bcc Fe by r2SCAN+rVV10 => magnetic moment 2.64 Bohr magnetons per atom; vs experiment: saturation moment per atom = 2.2 μB (bulk)
CaIn2S4 (Cccm) by r2SCAN meta-GGA => average volume of calcium atoms by Bader partitioning 14.5 Å³, average volume of indium atoms by Bader partitioning 17.4 Å³, average volume of sulfur atoms by Bader partitioning 29.9 Å³